First-principles data

Calculations on BaLaAgTeS2 [Cmcm] with r2SCAN + spin-orbit coupling yield a σaa/τ at zero doping and T = 900 K of 0.0019 ×10¹⁸ per Ω m s, an undoped conductivity σ along lattice vector b divided by scattering time τ at 900 K of 0.00015 ×10¹⁸ per Ω m s and an undoped electrical conductivity over relaxation time along the c axis at 900 K of 0.00057 ×10¹⁸ per Ω m s.
Calculations on AuTe2Cl [Cmcm] with HSE06 + spin-orbit coupling yield a σaa/τ at zero doping and T = 300 K of 45 ×10¹⁸ per Ω m s, a σaa/τ at zero doping and T = 600 K of 50 ×10¹⁸ per Ω m s and a σaa/τ at zero doping and T = 900 K of 59 ×10¹⁸ per Ω m s.
With r2SCAN + spin-orbit coupling, we obtain for chalcopyrite cadmium germanium diphosphide a σ/τ (undoped, 900 K) of 0.0019 ×10¹⁸ per Ω m s.
Calculations on Zr3Ni4Sb2As2 [I-42m] with r2SCAN + spin-orbit coupling (remark: The undoped crystal's own electrons and holes change the coefficient by 10 μV/K or more up to 10¹⁸ per cm³ at 600 K and up to 10²⁰ at 900 K, and the second set's often at heavier doping and lower temperature too. Those values, of which some even have their sign reversed, hang on the gap, and on giving electrons and holes the same relaxation time. r2SCAN usually makes a gap too narrow. HSE06 gives these bands a gap of 0.75 eV) yield a σaa/τ at zero doping and T = 300 K of 2.6e-05 ×10¹⁸ per Ω m s, a σaa/τ at zero doping and T = 600 K of 0.024 ×10¹⁸ per Ω m s, a σaa/τ at zero doping and T = 900 K of 0.32 ×10¹⁸ per Ω m s, an undoped electrical conductivity over relaxation time along the c axis at 300 K of 1.3e-05 ×10¹⁸ per Ω m s, an undoped electrical conductivity over relaxation time along the c axis at 600 K of 0.020 ×10¹⁸ per Ω m s and an undoped electrical conductivity over relaxation time along the c axis at 900 K of 0.32 ×10¹⁸ per Ω m s.
With r2SCAN + spin-orbit coupling, we obtain for BaPt2P3 [P21/c] (remark: The undoped crystal's own electrons and holes change the coefficient by 10 μV/K or more up to 10¹⁸ per cm³ at 300 K, up to 10²⁰ at 600 K and up to 10²⁰ at 900 K, and the second set's often at heavier doping and lower temperature too. Those values hang on the gap, and on giving electrons and holes the same relaxation time. r2SCAN usually makes a gap too narrow. HSE06 gives these bands a gap of 0.46 eV) a σ/τ (undoped, 300 K) of 0.059 ×10¹⁸ per Ω m s, a σ/τ (undoped, 600 K) of 0.95 ×10¹⁸ per Ω m s and a σ/τ (undoped, 900 K) of 3.2 ×10¹⁸ per Ω m s.
With r2SCAN + spin-orbit coupling, we obtain for BaNb2O4 [Pbcm] (remark: The undoped crystal's own electrons and holes change the coefficient by 10 μV/K or more up to 10¹⁸ per cm³ at 900 K, and the second set's often at heavier doping and lower temperature too. Those values hang on the gap, and on giving electrons and holes the same relaxation time. r2SCAN usually makes a gap too narrow) a σ/τ (undoped, 600 K) of 0.00076 ×10¹⁸ per Ω m s and a σ/τ (undoped, 900 K) of 0.028 ×10¹⁸ per Ω m s.
Calculations on Cu4SnP10 [R3m] with r2SCAN + spin-orbit coupling (remark: The undoped crystal's own electrons and holes change the coefficient by 10 μV/K or more up to 10¹⁸ per cm³ at 600 K and up to 10¹⁹ at 900 K, and the second set's often at heavier doping and lower temperature too. Those values, of which some even have their sign reversed, hang on the gap, and on giving electrons and holes the same relaxation time. r2SCAN usually makes a gap too narrow. HSE06 gives these bands a gap of 1.04 eV) yield a σ/τ (undoped, 300 K) of 9.7e-06 ×10¹⁸ per Ω m s, a σ/τ (undoped, 600 K) of 0.015 ×10¹⁸ per Ω m s and a σ/τ (undoped, 900 K) of 0.26 ×10¹⁸ per Ω m s.
With HSE06 + spin-orbit coupling, we obtain for Bi4GeS7 [Cm] a smallest principal value of intrinsic σ/τ at 300 K of 1.4e-05 ×10¹⁸ per Ω m s, a smallest principal value of intrinsic σ/τ at 600 K of 0.0082 ×10¹⁸ per Ω m s and a smallest principal value of intrinsic σ/τ at 900 K of 0.080 ×10¹⁸ per Ω m s.
With r2SCAN + spin-orbit coupling, we obtain for HgCd2Se2S [Cmc21] (remark: The undoped crystal's own electrons and holes change the coefficient by 10 μV/K or more up to 10¹⁸ per cm³ at 600 K and up to 10¹⁹ at 900 K, and the second set's often at heavier doping and lower temperature too. Those values, of which some even have their sign reversed, hang on the gap, and on giving electrons and holes the same relaxation time. r2SCAN usually makes a gap too narrow. HSE06 gives these bands a gap of 1.11 eV) a σ/τ (undoped, 600 K) of 0.0079 ×10¹⁸ per Ω m s and a σ/τ (undoped, 900 K) of 0.11 ×10¹⁸ per Ω m s.
With r2SCAN + spin-orbit coupling, we obtain for AgCuInGaTe4 [I-4] (remark: The undoped crystal's own electrons and holes change the coefficient by 10 μV/K or more up to 10¹⁸ per cm³ at 600 K and up to 10¹⁹ at 900 K, and the second set's often at heavier doping and lower temperature too. Those values, of which some even have their sign reversed, hang on the gap, and on giving electrons and holes the same relaxation time. r2SCAN usually makes a gap too narrow. HSE06 gives these bands a gap of 0.90 eV) a σ/τ (undoped, 300 K) of 0.00021 ×10¹⁸ per Ω m s, a σ/τ (undoped, 600 K) of 0.039 ×10¹⁸ per Ω m s and a σ/τ (undoped, 900 K) of 0.27 ×10¹⁸ per Ω m s.
With r2SCAN + spin-orbit coupling, we obtain for In4P6N12S [Cm] (remark: The undoped crystal's own electrons and holes change the coefficient by 10 μV/K or more up to 10¹⁹ per cm³ at 900 K, and the second set's often at heavier doping and lower temperature too. Those values hang on the gap, and on giving electrons and holes the same relaxation time. r2SCAN usually makes a gap too narrow. HSE06 gives these bands a gap of 1.52 eV) a σ/τ in the direction of maximum conductivity at zero doping and T = 600 K of 0.00071 ×10¹⁸ per Ω m s, a σ/τ in the direction of maximum conductivity at zero doping and T = 900 K of 0.028 ×10¹⁸ per Ω m s, an undoped σ/τ along the second-best conducting axis at 600 K of 0.00037 ×10¹⁸ per Ω m s, an undoped σ/τ along the second-best conducting axis at 900 K of 0.015 ×10¹⁸ per Ω m s, a smallest principal value of intrinsic σ/τ at 600 K of 0.00031 ×10¹⁸ per Ω m s and a smallest principal value of intrinsic σ/τ at 900 K of 0.012 ×10¹⁸ per Ω m s.
Calculations on BiInS2 [C2/c] with HSE06 + spin-orbit coupling yield a σ/τ in the direction of maximum conductivity at zero doping and T = 300 K of 390 ×10¹⁸ per Ω m s, a σ/τ in the direction of maximum conductivity at zero doping and T = 600 K of 390 ×10¹⁸ per Ω m s, a σ/τ in the direction of maximum conductivity at zero doping and T = 900 K of 390 ×10¹⁸ per Ω m s, an undoped σ/τ along the second-best conducting axis at 300 K of 370 ×10¹⁸ per Ω m s, an undoped σ/τ along the second-best conducting axis at 600 K of 370 ×10¹⁸ per Ω m s and an undoped σ/τ along the second-best conducting axis at 900 K of 370 ×10¹⁸ per Ω m s.
With r2SCAN + spin-orbit coupling, we obtain for Be2GeSiAs4 [I-4] (remark: The undoped crystal's own electrons and holes change the coefficient by 10 μV/K or more up to 10¹⁸ per cm³ at 900 K, and the second set's often at heavier doping and lower temperature too. Those values hang on the gap, and on giving electrons and holes the same relaxation time. r2SCAN usually makes a gap too narrow. HSE06 gives these bands a gap of 1.15 eV) a σ/τ (undoped, 600 K) of 0.0017 ×10¹⁸ per Ω m s and a σ/τ (undoped, 900 K) of 0.042 ×10¹⁸ per Ω m s.
Calculations on SrCuScTe2S [Cmcm] with r2SCAN + spin-orbit coupling (remark: The undoped crystal's own electrons and holes change the coefficient by 10 μV/K or more up to 10¹⁸ per cm³ at 600 K and up to 10¹⁹ at 900 K, and the second set's often at heavier doping and lower temperature too. Those values hang on the gap, and on giving electrons and holes the same relaxation time. r2SCAN usually makes a gap too narrow. HSE06 gives these bands a gap of 0.90 eV) yield a σ/τ (undoped, 300 K) of 0.00014 ×10¹⁸ per Ω m s, a σ/τ (undoped, 600 K) of 0.036 ×10¹⁸ per Ω m s and a σ/τ (undoped, 900 K) of 0.30 ×10¹⁸ per Ω m s.
Calculations on NiPt2Se6 [C2/m] with HSE06 + spin-orbit coupling yield a σ/τ (undoped, 300 K) of 0.39 ×10¹⁸ per Ω m s, a σ/τ (undoped, 600 K) of 3.4 ×10¹⁸ per Ω m s and a σ/τ (undoped, 900 K) of 8.3 ×10¹⁸ per Ω m s.
Calculations on TlDyS2 [R-3m] with r2SCAN + spin-orbit coupling yield a σaa/τ at zero doping and T = 900 K of 0.00022 ×10¹⁸ per Ω m s and an undoped electrical conductivity over relaxation time along the c axis at 900 K of 0.00049 ×10¹⁸ per Ω m s.
Calculations on CaTiN2 [Pmmn] with r2SCAN + spin-orbit coupling (remark: The undoped crystal's own electrons and holes change the coefficient by 10 μV/K or more up to 10¹⁸ per cm³ at 900 K, and the second set's often at heavier doping and lower temperature too. Those values hang on the gap, and on giving electrons and holes the same relaxation time. r2SCAN usually makes a gap too narrow. HSE06 gives these bands a gap of 1.84 eV) yield a σaa/τ at zero doping and T = 600 K of 0.00028 ×10¹⁸ per Ω m s, a σaa/τ at zero doping and T = 900 K of 0.017 ×10¹⁸ per Ω m s, an undoped conductivity σ along lattice vector b divided by scattering time τ at 600 K of 0.00023 ×10¹⁸ per Ω m s, an undoped conductivity σ along lattice vector b divided by scattering time τ at 900 K of 0.014 ×10¹⁸ per Ω m s, an undoped electrical conductivity over relaxation time along the c axis at 600 K of 2.2e-05 ×10¹⁸ per Ω m s and an undoped electrical conductivity over relaxation time along the c axis at 900 K of 0.0011 ×10¹⁸ per Ω m s.
With HSE06 + spin-orbit coupling, we obtain for CuMo2SbO8 [C2/c] a σ/τ (undoped, 900 K) of 0.0012 ×10¹⁸ per Ω m s.
With r2SCAN + spin-orbit coupling, we obtain for SrMg2CrN4 [Pmn21] a σ/τ (undoped, 900 K) of 0.00013 ×10¹⁸ per Ω m s.
Calculations on Cd2Sn2SbAs3 [C2] with r2SCAN + spin-orbit coupling (remark: The undoped crystal's own electrons and holes change the coefficient by 10 μV/K or more up to 10¹⁹ per cm³ at 300 K, up to 10¹⁹ at 600 K and up to 10²⁰ at 900 K, and the second set's often at heavier doping and lower temperature too. Those values, of which some even have their sign reversed, hang on the gap, and on giving electrons and holes the same relaxation time. r2SCAN usually makes a gap too narrow. HSE06 gives these bands a gap of 0.11 eV) yield a σ/τ in the direction of maximum conductivity at zero doping and T = 300 K of 0.55 ×10¹⁸ per Ω m s, a σ/τ in the direction of maximum conductivity at zero doping and T = 600 K of 1.5 ×10¹⁸ per Ω m s, a σ/τ in the direction of maximum conductivity at zero doping and T = 900 K of 2.7 ×10¹⁸ per Ω m s, an undoped σ/τ along the second-best conducting axis at 300 K of 0.35 ×10¹⁸ per Ω m s, an undoped σ/τ along the second-best conducting axis at 600 K of 1.1 ×10¹⁸ per Ω m s and an undoped σ/τ along the second-best conducting axis at 900 K of 2.1 ×10¹⁸ per Ω m s.
Calculations on B20 PdGa with HSE06 + spin-orbit coupling yield a σ/τ (undoped, 300 K) of 500 ×10¹⁸ per Ω m s, a σ/τ (undoped, 600 K) of 500 ×10¹⁸ per Ω m s and a σ/τ (undoped, 900 K) of 500 ×10¹⁸ per Ω m s.
With HSE06 + spin-orbit coupling, we obtain for orthorhombic CuS [Cmcm] an undoped electrical conductivity over relaxation time along the c axis at 300 K of 34 ×10¹⁸ per Ω m s, an undoped electrical conductivity over relaxation time along the c axis at 600 K of 34 ×10¹⁸ per Ω m s and an undoped electrical conductivity over relaxation time along the c axis at 900 K of 34 ×10¹⁸ per Ω m s.
Calculations on cubic perovskite CsYbF3 with HSE06 + spin-orbit coupling yield a σ/τ (undoped, 900 K) of 0.025 ×10¹⁸ per Ω m s.
Calculations on SmCdGa [P-62m] with r2SCAN + spin-orbit coupling (remark: The undoped crystal's own electrons and holes change the coefficient by 10 μV/K or more up to 10²⁰ per cm³ at 300 K, up to 10²¹ at 600 K and up to 10²¹ at 900 K, and the second set's often at heavier doping and lower temperature too. Those values, of which some even have their sign reversed, hang on the overlap, and on giving electrons and holes the same relaxation time. r2SCAN can close a real gap. In the DFT code and without spin-orbit coupling, HSE06 gives these bands no gap) yield a σ/τ (undoped, 300 K) of 46 ×10¹⁸ per Ω m s, a σ/τ (undoped, 600 K) of 46 ×10¹⁸ per Ω m s and a σ/τ (undoped, 900 K) of 49 ×10¹⁸ per Ω m s.
With HSE06 + spin-orbit coupling, we obtain for SnSb2Te4 [R-3m] a σ/τ (undoped, 300 K) of 0.042 ×10¹⁸ per Ω m s, a σ/τ (undoped, 600 K) of 0.55 ×10¹⁸ per Ω m s and a σ/τ (undoped, 900 K) of 2.1 ×10¹⁸ per Ω m s.
Calculations on NaNbN2 [R-3m] with HSE06 + spin-orbit coupling yield a σaa/τ at zero doping and T = 900 K of 0.00016 ×10¹⁸ per Ω m s and an undoped electrical conductivity over relaxation time along the c axis at 900 K of 3.6e-05 ×10¹⁸ per Ω m s.
With HSE06 + spin-orbit coupling, we obtain for dibismuth tritelluride [Fmm2] a σaa/τ at zero doping and T = 300 K of 0.16 ×10¹⁸ per Ω m s, a σaa/τ at zero doping and T = 600 K of 2.1 ×10¹⁸ per Ω m s, a σaa/τ at zero doping and T = 900 K of 5.7 ×10¹⁸ per Ω m s, an undoped conductivity σ along lattice vector b divided by scattering time τ at 300 K of 0.019 ×10¹⁸ per Ω m s, an undoped conductivity σ along lattice vector b divided by scattering time τ at 600 K of 0.30 ×10¹⁸ per Ω m s and an undoped conductivity σ along lattice vector b divided by scattering time τ at 900 K of 0.98 ×10¹⁸ per Ω m s.
With r2SCAN + spin-orbit coupling, we obtain for CuZn2AlTe4 [I-42m] a σ/τ (undoped, 900 K) of 0.00036 ×10¹⁸ per Ω m s.
Calculations on zinc blende aluminum monophosphide [F-43m] with r2SCAN + spin-orbit coupling yield a σ/τ (undoped, 900 K) of 9.9e-05 ×10¹⁸ per Ω m s.
With r2SCAN + spin-orbit coupling, we obtain for Ca2As [I4/mmm] (remark: The undoped crystal's own electrons and holes change the coefficient by 10 μV/K or more up to 10²¹ per cm³ at 300 K, up to 10²¹ at 600 K and up to 10²¹ at 900 K, and the second set's often at heavier doping and lower temperature too. Those values, of which some even have their sign reversed, hang on the overlap, and on giving electrons and holes the same relaxation time. r2SCAN can close a real gap. HSE06 gives these bands a gap of 0.39 eV) a σ/τ (undoped, 300 K) of 7.2 ×10¹⁸ per Ω m s, a σ/τ (undoped, 600 K) of 11 ×10¹⁸ per Ω m s and a σ/τ (undoped, 900 K) of 15 ×10¹⁸ per Ω m s.
Calculations on TeS2 [C2] with HSE06 + spin-orbit coupling yield a σ/τ in the direction of maximum conductivity at zero doping and T = 900 K of 0.00024 ×10¹⁸ per Ω m s, an undoped σ/τ along the second-best conducting axis at 900 K of 0.00022 ×10¹⁸ per Ω m s and a smallest principal value of intrinsic σ/τ at 900 K of 7.5e-05 ×10¹⁸ per Ω m s.
Calculations on Ba2Ca2P2Se [I4/mmm] with HSE06 + spin-orbit coupling yield a σaa/τ at zero doping and T = 600 K of 0.00043 ×10¹⁸ per Ω m s, a σaa/τ at zero doping and T = 900 K of 0.019 ×10¹⁸ per Ω m s, an undoped electrical conductivity over relaxation time along the c axis at 600 K of 0.00036 ×10¹⁸ per Ω m s and an undoped electrical conductivity over relaxation time along the c axis at 900 K of 0.012 ×10¹⁸ per Ω m s.